Computed values

CZTS (I-4) by r2SCAN meta-GGA → Fröhlich-model mass m* of valence-band holes 0.67 mₑ, Fröhlich effective mass for electrons 0.12 mₑ